Computed values

| compound | symmetry | theory | result |
|---|---|---|---|
| In4PAsSb2 | No. 38 | DFT (PBEsol) | unit cell volume 489.3 Å³; number of formula units Z 2 |
| In5GaP2As4 | No. 8 | PET-OMAD-S+D3(BJ) (machine-learned potential) | cell volume V (Z = 2) 612.6 Å³ |
| AlBN2 | No. 160 | DFT (PBEsol) | cell volume (hexagonal axes) 98.36 Å³; number of formula units Z 3 |
| RbCu2I3 | No. 62 | DFT (PBEsol) | unit cell volume (24 atoms) 788.4 Å³ |
| TaCo2B4 | No. 71 | optB88-vdW | conventional cell volume 119.4 Å³; number of atoms in the cell 14 |
| K3Tl3HgBr8 | No. 166 | r2SCAN+rVV10 | conventional cell volume (hexagonal axes) 1665 Å³; number of atoms in the cell 45 |
| Nb2W2CN | No. 99 | r2SCAN+rVV10 | volume of the unit cell (6 atoms) 76.64 Å³ |
| PdSiS4 | No. 12 | r2SCAN+D3(BJ) | unit cell volume (Z = 2) 221.5 Å³ |
| Pb3CdS4 | No. 44 | DFT (PBEsol) | volume of the conventional unit cell 389.0 Å³; number of atoms in the cell 16 |
| delta-hafnium(III) nitride | - | DFT (PBE) | volume of the conventional unit cell 93.25 Å³; number of formula units Z 4 |
| CuMoP2S6 | No. 5 | DFT-LDA | unit-cell volume 362.7 Å³; number of atoms in the cell 20 |
| Yb3AlO | No. 221 | r2SCAN meta-GGA | unit cell volume 105.5 Å³; number of atoms in the cell 5; volume per atom 21.10 Å³ |
| ScSn2 | No. 141 | r2SCAN meta-GGA | conventional cell volume (24 atoms) 564.5 Å³ |
| HoBeSi | I41md | r2SCAN meta-GGA | unit cell volume 205.9 Å³; number of formula units Z 4 |
| chalcopyrite lithium selenoindate | No. 122 | SevenNet-0 (machine-learned potential) | unit cell volume (Z = 4) 433.8 Å³ |
| Nb4CN2 | No. 119 | DFT (PBEsol) | unit-cell volume 166.7 Å³; number of formula units Z 2; volume per atom 11.91 Å³ |
| Ce3S4 | I-43d | r2SCAN meta-GGA | unit cell volume (28 atoms) 654.1 Å³ |
| LiLa2O3H | No. 71 | r2SCAN meta-GGA | unit cell volume 173.7 Å³; number of formula units Z 2 |
| Y2Co2Te | P63/mmc | r2SCAN meta-GGA | cell volume 223.5 Å³; number of formula units Z 2 |
| Ba2Ac2O4IBr | No. 38 | r2SCAN meta-GGA | cell volume V 530.8 Å³; number of formula units Z 2 |
| CaB2SnO6 | No. 148 | HSE06 hybrid DFT | unit cell volume (hexagonal axes) 332.6 Å³; number of atoms in the cell 30 |
| Ag5S3 | No. 2 | r2SCAN+rVV10 | volume of the unit cell 311.8 Å³; number of formula units Z 2 |
| PbHf6Ta2Sb4S24 | No. 162 | r2SCAN meta-GGA | conventional cell volume 986.0 Å³; number of atoms in the cell 37 |
| Pb4S3 | No. 12 | SevenNet-l3i5 (machine-learned potential) | conventional cell volume (14 atoms) 398.3 Å³ |